Computed values

r2SCAN+rVV10 gives K2TlSeS (No. 11) a magnitude of e²qQ/h at the S site of 18.2 MHz and a highest zero-field quadrupole resonance frequency of the S nuclei of 9.10 MHz.
r2SCAN gives KH3Cl4 (R-3c) a magnitude of e²qQ/h at the H site of 0.110 MHz and a highest zero-field quadrupole resonance frequency of the H nuclei of 0.083 MHz.
r2SCAN predicts that SrMgPdGa (No. 160) has a magnitude of e²qQ/h at the Mg site of 16.7 MHz, a highest zero-field quadrupole resonance frequency of the Mg nuclei of 5.00 MHz, a Pd-site Vzz of 9.63 ×10²¹ V/m², a (Vxx − Vyy)/Vzz at the Pd site of 0.00, a magnitude of e²qQ/h at the Pd site of 154 MHz and a highest zero-field quadrupole resonance frequency of the Pd nuclei of 46.1 MHz.
r2SCAN+rVV10 predicts that Cs2CoPd2S4 (No. 69) has a magnitude of e²qQ/h at the Co site of 115 MHz, a highest zero-field quadrupole resonance frequency of the Co nuclei of 22.9 MHz, a S-site Vzz of -4.18 ×10²¹ V/m², a (Vxx − Vyy)/Vzz at the S site of 0.92, a magnitude of e²qQ/h at the S site of 7.02 MHz and a highest zero-field quadrupole resonance frequency of the S nuclei of 3.98 MHz.
r2SCAN predicts that BaMgAgAl2 (Imm2) has a magnitude of e²qQ/h at the Mg site of 2.58 MHz, a highest zero-field quadrupole resonance frequency of the Mg nuclei of 0.771 MHz, an Ag-site Vzz of 9.47 ×10²¹ V/m² and a (Vxx − Vyy)/Vzz at the Ag site of 0.11.
r2SCAN gives ScAuAl2 (P4/mmm) a magnitude of e²qQ/h at the Al site of 6.59 MHz and a highest zero-field quadrupole resonance frequency of the Al nuclei of 1.77 MHz.
r2SCAN predicts that monoclinic aluminum niobate has a magnitude of e²qQ/h at the Nb site of 14.6 MHz and a highest zero-field quadrupole resonance frequency of the Nb nuclei of 2.32 MHz.
r2SCAN+rVV10 predicts that C15H8ClN2O3Re (No. 12) has a magnitude of e²qQ/h at the Re site of 515 MHz, a highest zero-field quadrupole resonance frequency of the Re nuclei of 154 MHz, a Cl-site Vzz of 13.2 ×10²¹ V/m², a (Vxx − Vyy)/Vzz at the Cl site of 0.07, a magnitude of e²qQ/h at the Cl site of 26.1 MHz and a highest zero-field quadrupole resonance frequency of the Cl nuclei of 13.0 MHz.
r2SCAN predicts that La3NiPt2Sn3 (No. 189) has a magnitude of e²qQ/h at the Ni site of 11.0 MHz, a highest zero-field quadrupole resonance frequency of the Ni nuclei of 5.52 MHz, a Sn-site Vzz of 9.02 ×10²¹ V/m² and a (Vxx − Vyy)/Vzz at the Sn site of 0.65.
r2SCAN+U+rVV10 gives CsVI3 (P63/mmc) a magnitude of e²qQ/h at the V site of 0.240 MHz, a highest zero-field quadrupole resonance frequency of the V nuclei of 0.051 MHz, an I-site Vzz of -19.3 ×10²¹ V/m², a (Vxx − Vyy)/Vzz at the I site of 0.62, a magnitude of e²qQ/h at the I site of 321 MHz and a highest zero-field quadrupole resonance frequency of the I nuclei of 90.5 MHz.
r2SCAN+rVV10 gives C32H28Br2N8O2 (No. 2) a magnitude of e²qQ/h at the Br site of 546 MHz and a highest zero-field quadrupole resonance frequency of the Br nuclei of 274 MHz.
r2SCAN predicts that AgSnSbS4 (Imma) has a magnitude of e²qQ/h at the Sb site of 29.3 MHz and a highest zero-field quadrupole resonance frequency of the Sb nuclei of 8.01 MHz.
r2SCAN gives Sr2CuSbS5 (No. 36) a magnitude of e²qQ/h at the Sb site of 116 MHz and a highest zero-field quadrupole resonance frequency of the Sb nuclei of 34.5 MHz.
r2SCAN+rVV10 predicts that BaGeSb (No. 187) has a magnitude of e²qQ/h at the Ge site of 58.2 MHz, a highest zero-field quadrupole resonance frequency of the Ge nuclei of 9.70 MHz, a Sb-site Vzz of -23.4 ×10²¹ V/m², a (Vxx − Vyy)/Vzz at the Sb site of 0.00, a magnitude of e²qQ/h at the Sb site of 307 MHz and a highest zero-field quadrupole resonance frequency of the Sb nuclei of 92.1 MHz.
r2SCAN predicts that LaPd2Cu (No. 166) has a magnitude of e²qQ/h at the Pd site of 164 MHz, a highest zero-field quadrupole resonance frequency of the Pd nuclei of 49.3 MHz, a Cu-site Vzz of 4.86 ×10²¹ V/m², a (Vxx − Vyy)/Vzz at the Cu site of 0.00, a magnitude of e²qQ/h at the Cu site of 25.9 MHz and a highest zero-field quadrupole resonance frequency of the Cu nuclei of 12.9 MHz.
r2SCAN gives KGaH3BP2O10 (No. 15) a magnitude of e²qQ/h at the Ga site of 12.8 MHz, a highest zero-field quadrupole resonance frequency of the Ga nuclei of 6.54 MHz, a B-site Vzz of -0.196 ×10²¹ V/m², a (Vxx − Vyy)/Vzz at the B site of 0.45, a magnitude of e²qQ/h at the B site of 0.192 MHz and a highest zero-field quadrupole resonance frequency of the B nuclei of 0.099 MHz.
r2SCAN gives Hf3PtAl3Ge2 (P-62m) a magnitude of e²qQ/h at the Al site of 6.05 MHz, a highest zero-field quadrupole resonance frequency of the Al nuclei of 1.82 MHz, a Ge-site Vzz of -5.54 ×10²¹ V/m², a (Vxx − Vyy)/Vzz at the Ge site of 0.00, a magnitude of e²qQ/h at the Ge site of 26.3 MHz and a highest zero-field quadrupole resonance frequency of the Ge nuclei of 4.38 MHz.
r2SCAN predicts that SrTiAsO (No. 186) has a magnitude of e²qQ/h at the Ti site of 17.5 MHz, a highest zero-field quadrupole resonance frequency of the Ti nuclei of 3.73 MHz, an As-site Vzz of 3.73 ×10²¹ V/m², a (Vxx − Vyy)/Vzz at the As site of 0.21, a magnitude of e²qQ/h at the As site of 28.1 MHz and a highest zero-field quadrupole resonance frequency of the As nuclei of 14.1 MHz.
r2SCAN predicts that BeV2O6 (No. 15) has a magnitude of e²qQ/h at the V site of 3.79 MHz and a highest zero-field quadrupole resonance frequency of the V nuclei of 0.741 MHz.
r2SCAN gives TaNiPd6 (No. 139) a magnitude of e²qQ/h at the Ni site of 18.8 MHz and a highest zero-field quadrupole resonance frequency of the Ni nuclei of 9.38 MHz.
r2SCAN predicts that SrCa2LaCu (No. 123) has a magnitude of e²qQ/h at the Ca site of 4.28 MHz, a highest zero-field quadrupole resonance frequency of the Ca nuclei of 0.917 MHz, a La-site Vzz of -4.02 ×10²¹ V/m², a (Vxx − Vyy)/Vzz at the La site of 0.00, a magnitude of e²qQ/h at the La site of 20.0 MHz and a highest zero-field quadrupole resonance frequency of the La nuclei of 4.29 MHz.
r2SCAN+rVV10 gives CaHfSe3 (P63/mmc) a magnitude of e²qQ/h at the Hf site of 1184 MHz, a highest zero-field quadrupole resonance frequency of the Hf nuclei of 254 MHz, a Se-site Vzz of 1.45 ×10²¹ V/m² and a (Vxx − Vyy)/Vzz at the Se site of 0.80.
r2SCAN+rVV10 predicts that BaCoPuSe3 (Cmcm) has a magnitude of e²qQ/h at the Co site of 23.7 MHz and a highest zero-field quadrupole resonance frequency of the Co nuclei of 5.05 MHz.
r2SCAN predicts that CrNi6Al (P4/mmm) has a magnitude of e²qQ/h at the Al site of 0.183 MHz and a highest zero-field quadrupole resonance frequency of the Al nuclei of 0.055 MHz.